## rhombohedral TlBiTe2 (R-3m)
rev-vdW-DF2 results
volume of the unit cell (hexagonal axes, 12 atoms): 422.0 Å³
volume per atom: 35.17 Å³

## C16H18Br2N2Zn (P21/m)
r2SCAN+rVV10 results
volume of the unit cell: 835.4 Å³
number of atoms in the cell: 78

## trigonal RbSc2Hf4B10O2 (P3m1)
r²SCAN results
volume of the unit cell: 206.7 Å³
number of atoms in the cell: 19

## rhombohedral GaAlO3 (R3m)
MACE-MPA-0+D3(BJ) (machine-learned potential) results
volume of the unit cell (hexagonal axes, 15 atoms): 157.4 Å³
volume per atom: 10.50 Å³

## tetragonal Ba2PbSnO6 (P4/mmm)
GGA-PBE results
volume of the unit cell (Z = 1): 154.4 Å³
volume per atom: 15.44 Å³

## AgCu2Sb (P-6m2)
GGA-PBEsol results
volume of the unit cell (4 atoms): 69.39 Å³

## cubic V4SiSe8 (F-43m)
PET-OMat-S (machine-learned potential) results
volume of the unit cell: 1046 Å³
number of formula units Z: 4

## orthorhombic TiGe (Pnma)
GGA-PBEsol results
volume of the unit cell (Z = 4): 124.9 Å³

## orthorhombic Tm3Re (Pnma)
r²SCAN results
volume of the unit cell (Z = 4): 403.2 Å³

## rhombohedral Ti2SbTe2 (R-3m)
r2SCAN+D3(BJ) results
volume of the unit cell (hexagonal axes, 15 atoms): 374.1 Å³

## rhombohedral LaAlO3
PBE0 results
volume of the unit cell (hexagonal axes, Z = 6): 325.2 Å³

## tetragonal ZrTaSi (I4/mmm)
PET-OMAD-S (machine-learned potential) results
volume of the unit cell (Z = 4): 213.3 Å³

## rhombohedral Ni3C (R-3c)
HSEsol results
volume of the unit cell (hexagonal axes): 222.1 Å³
number of atoms in the cell: 24

## trigonal MgZnSSe (P3m1)
GGA-PBE results
volume of the unit cell: 93.65 Å³
number of formula units Z: 1

## TiNbS4 (P-6m2)
PBE+D3(BJ) results
volume of the unit cell: 110.7 Å³
number of formula units Z: 1

## monoclinic Sr2P2Se6 (P2_1/c)
r2SCAN+rVV10 results
volume of the unit cell (Z = 2): 533.6 Å³